Calculated properties

monoclinic CsNaCeO₃ in No. 11 / HSE06 / calculated band gap: 4.17 eV
rock-salt SnSe in Fm-3m, +2.4% uniaxial strain along [110] / LDA (remark: doubtful; without LO-TO splitting) / maximum zone-center phonon frequency (no LO-TO splitting): 46 cm^-1
tetragonal Ti₂VZn in No. 123 / r²SCAN / DOS at the Fermi level: 0.58 per eV per atom
tetragonal WFe₂Ni in No. 123 / PBEsol / electronic DOS in a window of about ±0.2 eV centered on the Fermi energy: 0.874 states/eV per atom / mean carrier speed at the Fermi energy: 2.525 10⁵ m/s / spin polarization near the Fermi level: -31.73 % / largest local magnetic moment (spin contribution): 0.997 μ_B / magnetocrystalline anisotropy constant K (K > 0 for an easy axis): 1.263 MJ/m³ / local orbital moment on the most magnetic species: 0.035 μ_B